{"formula": "tetragonal BaSrRu₂O₆", "sg": "P4/mmm, tetragonal", "xc": "SevenNet-l3i5 (machine-learned potential)", "volume of the conventional unit cell [Å³]": 130.3, "number of atoms in the cell": 10}